According to LDA, InSn7 [I-42m] has a unit cell volume (Z = 2) of 416.1 Å³.
According to PET-OMat-S (machine-learned potential), La6Pt2Au [P-31m] has a unit cell volume (9 atoms) of 320.3 Å³.
At the GGA-PBEsol level, Ga4AlB3N4As4 [P3m1] shows a unit cell volume of 218.7 Å³ and a number of atoms in the cell of 16.
According to GGA-PBEsol, SbTe2 [C2/m] has a unit cell volume (12 atoms) of 367.7 Å³.
At the r²SCAN level, Mg2Al5In [C222] shows a unit cell volume (16 atoms) of 294.4 Å³.
According to r²SCAN, Ag2RuO2(AsO4) [P-1] has a unit cell volume (Z = 2) of 265.6 Å³.
According to WC, Ba2HfPbO6 [P4/mmm] has a unit cell volume of 151.4 Å³, a number of formula units Z of 1 and a volume per atom of 15.14 Å³.
At the vdW-DF-C09 level, WIrTiAl [F-43m] shows a unit cell volume (16 atoms) of 239.5 Å³.
At the GGA-PBEsol level, zinc-blende AlP shows a unit cell volume of 163.8 Å³ and a number of atoms in the cell of 8.
At the r²SCAN level, Sr2IrO4 [P2/m] shows a unit cell volume (Z = 1) of 117.7 Å³.
At the r2SCAN+D4 level, Bi4GeSe7 [P-3m1] shows a unit cell volume (12 atoms) of 338.6 Å³.
According to r²SCAN, Ge4SSe2Te [P2/m] has a unit cell volume (8 atoms) of 181.3 Å³ and a volume per atom of 22.66 Å³.
According to r²SCAN, KFeSe2 [C2/c] has a unit cell volume of 450.4 Å³ and a number of formula units Z of 4.
According to r²SCAN, La2NiPd4Ga3 [P-4m2] has a unit cell volume of 190.6 Å³ and a number of atoms in the cell of 10.
At the r²SCAN level, Rb2Li2PbO4 [C2/m] shows a unit cell volume of 259.9 Å³ and a number of formula units Z of 2.
According to r²SCAN, Li [P6_3/mmc] has a unit cell volume (8 atoms) of 179.0 Å³.
At the PET-OMAD-S (machine-learned potential) level, LaIn3Si2 [P6/mmm] shows a unit cell volume (6 atoms) of 142.0 Å³.
According to r²SCAN, RbAgMg2F6 [P4/mmm] has a unit cell volume (10 atoms) of 126.6 Å³.
At the GGA-PBEsol level, TaCoW2 [F-43m] (remark: not the ground state) shows a unit cell volume of 239.2 Å³ and a number of atoms in the cell of 16.
At the MACE-MPA-0 (machine-learned potential) level, Sr2SiGeO6 [P21] shows a unit cell volume of 308.4 Å³ and a number of formula units Z of 2.
At the HSEsol level, D022-MgAl3 [I4/mmm] shows a unit cell volume of 139.0 Å³ and a number of atoms in the cell of 8.
According to GGA-PBEsol, TiRhCoTl [I-4m2] has a unit cell volume (8 atoms) of 119.4 Å³ and a volume per atom of 14.92 Å³.
According to LDA, Fe2CoNi [P4/mmm] has a unit cell volume of 40.13 Å³, a number of atoms in the cell of 4 and a volume per atom of 10.03 Å³.
At the HSEsol level, Ni2P [P-62m] shows a unit cell volume of 94.05 Å³, a number of formula units Z of 3 and a volume per atom of 10.45 Å³.
According to HSE06+D3, Cd3ZnTe4 [I-42m] has a unit cell volume of 509.6 Å³ and a number of formula units Z of 2.
According to LDA, Cs2CaS2 [Ibam] has a unit cell volume (20 atoms) of 689.5 Å³.
At the r2SCAN+rVV10 level, SbNH3F6 [C2/c] shows a unit cell volume (88 atoms) of 917.0 Å³ and a volume per atom of 10.42 Å³.
According to r²SCAN, Ca2AgSbS4 [P2/m] has a unit cell volume of 179.2 Å³ and a number of atoms in the cell of 8.
According to r²SCAN, Hf3Ni4P4 [Immm] has a unit cell volume of 296.6 Å³ and a number of atoms in the cell of 22.
According to r2SCAN+rVV10, V2P3O10 [P2_1/m] has a unit cell volume (30 atoms) of 344.4 Å³ and a volume per atom of 11.48 Å³.
According to PET-MAD-S 1.6 (machine-learned potential), SrNiS3 [P63/mmc] has a unit cell volume of 198.8 Å³ and a number of formula units Z of 2.
According to r2SCAN+U, TiO [Pm] has a unit cell volume of 191.0 Å³ and a number of formula units Z of 9.